Computed values

When InFeRh2(221) in Fm-3m is calculated with r2SCAN, the work function φ is 4.32 eV.
When KYb(BH4)4 in C2/c is calculated with r2SCAN, the energy above the convex hull is 31 meV atom⁻¹, the energy of cohesion is 3.26 eV atom⁻¹, the mass density is 1.82 g/cm^3 and the formation energy per atom including spin-orbit coupling is -0.315 eV atom⁻¹.
We ran PET-OMat-S+D3(BJ) (machine-learned potential) on Hg2Cd2MgSe5 in R3m and found that its compression modulus is 48 GPa.
We ran r2SCAN on Sr2MnPt2 in Immm and found that its Drude plasma frequency is 3.51 eV, its √⟨v_F²⟩ is 4.86 ×10⁵ m/s, its resistivity–mean free path product (ρλ) is 22.2 ×10⁻¹⁶ Ω m², its minimum unscreened plasma frequency is 2.84 eV, its maximum Drude plasma frequency is 4.44 eV and its best-axis ρλ is 16.2 ×10⁻¹⁶ Ω m².
When Cs2OsCl6 in I4/mmm is calculated with r2SCAN+rVV10, the VB1–VB2 splitting in the spin channel of the VBM is 0.00 eV.
We ran rev-vdW-DF2 on BaBiF6 in C2/m (remark: doubtful: it relaxed to a cell whose proportions differ from the given one's by over 8%) and found that its heat of formation is -2.85 eV atom⁻¹.
Experiment gives CaO (Fm-3m) a C44 of 80.6 GPa (lime, single crystal, 298 K). When rock-salt CaO in Fm-3m is calculated with LDA, the C33 is 261 GPa, the C44 is 80.0 GPa and the C66 is 80.0 GPa.
We ran r2SCAN+rVV10 on needle-like HfSrSe3 in Pnma and found that its net magnetic moment μ is 0.00 μ_B/atom.
We ran r2SCAN with HSE06 band edges on a vacant tin site (Va_Sn) in SnIn2O5 in Cmcm (at the allowed chemical potentials that minimize its formation energy) and found that its formation energy in the -3 charge state with the Fermi level at the valence band maximum is 13.94 eV.
When an oxygen-on-nitrogen substitution neighboring an oxygen-on-nitrogen substitution (O_N–O_N) in beta-Si3N4 is calculated with PBE0 (remark: the host may rearrange around O_N–O_N(-2); some electrons of O_N–O_N(-3) may be the host's own), the transition level ε(2-/3-) measured from the VBM is 5.85 eV.
We ran PBEsol on CaCl4 in P-1 and found that its mh* (harmonic average over directions) is 1.750 m₀, its VRH shear modulus G is 7.39 GPa, its Young's modulus (Voigt–Reuss–Hill average) is 19.03 GPa, its Voigt-Reuss-Hill Poisson ratio ν_VRH is 0.288 and its longitudinal sound speed in the polycrystalline material is 3.258 km s⁻¹.
When Hg3Cd3SSe5 in P3m1 is calculated with PBEsol, the heat of formation is -0.37 eV atom⁻¹.
We ran r2SCAN+rVV10 with HSE06 band edges on zirconium silicate (100) with a platinum (001) overlayer and found that its electron injection barrier is 2.87 eV.
We ran HSE06+BSE on NiBaO3 in P63mc (biaxial ε∥ = +1%, (0001) plane) and found that its spectral position of the lowest-energy bright exciton is 2.740 eV.
When Cr3Si-type HgTi3 is calculated with r2SCAN, the elastic shear modulus is 77 GPa and the Young's modulus E is 191 GPa.
We ran derived from displacements and Berry phases for the dielectric response (r2SCAN+U) on Na2LiTiF6 in P21/c and found that its lowest IR-active phonon frequency is 92 cm^-1.